{"compound": "Ag₇Cu₂", "space_group": "R3̄, No. 148", "method": "EAM (force field)", "cell volume (hexagonal axes, Z = 3) [Å³]": 432.2}
{"compound": "Ba₂CuInO₃Te", "space_group": "P4/nmm, No. 129", "method": "r2SCAN+rVV10", "cell volume (Z = 2) [Å³]": 308.5}
{"compound": "Ga₃P₂As", "space_group": "P3m1, No. 156", "method": "GFN1-xTB (tight binding)", "cell volume [Å³]": 137.7, "number of atoms in the cell": 6, "volume per atom [Å³]": 22.96}
{"compound": "Na₂Mn₂Si₂O₇", "space_group": "P2₁/c, No. 14", "method": "r2SCAN+U", "cell volume [Å³]": 666.1, "number of atoms in the cell": 52, "volume per atom [Å³]": 12.81}
{"compound": "SrLu₂O₄", "space_group": "Fd3̄m, No. 227", "method": "r²SCAN", "cell volume (Z = 8) [Å³]": 893.2, "volume per atom [Å³]": 15.95}
{"compound": "BiSF", "space_group": "P6₃mc, No. 186", "method": "optB88-vdW", "cell volume [Å³]": 133.7, "number of atoms in the cell": 6, "volume per atom [Å³]": 22.29}
{"compound": "CoNiPd", "space_group": "Imm2", "method": "EAM (force field)", "cell volume (6 atoms) [Å³]": 75.00}
{"compound": "Hf₃C₂", "space_group": "P3̄m1, No. 164", "method": "LDA", "cell volume [Å³]": 71.22, "number of atoms in the cell": 5, "volume per atom [Å³]": 14.24}
{"compound": "La2NCl3", "space_group": "Ibam", "method": "r²SCAN", "cell volume (Z = 4) [Å³]": 592.8, "volume per atom [Å³]": 24.70}
{"compound": "SnPbGe3Si3", "space_group": "Pm", "method": "LDA", "cell volume [Å³]": 190.7, "number of formula units Z": 1}
{"compound": "NaCuSe", "space_group": "P4/nmm", "method": "r2SCAN+rVV10", "cell volume (Z = 2) [Å³]": 110.1}
{"compound": "SnGe₂S₆", "space_group": "C2, No. 5", "method": "GGA-PBEsol", "cell volume [Å³]": 430.6, "number of atoms in the cell": 18}